DFT results

At the r2SCAN level, the Sc$_{4}$O$_{5}$ (101) surface (space group I4/m, #87) (top layer O, then Sc, O and Sc) shows a direction-averaged surface stress (tensile positive) of -0.3 N/m. At the r²SCAN+rVV10 level, SrAs (space group Pbca, #61) shows an electron effective mass m$_{e}$* along the c direction of 0.34 m₀, an electron effective mass m$_{e}$* along the a direction of 0.35 m₀ and an electron effective mass along b of 0.73 m₀.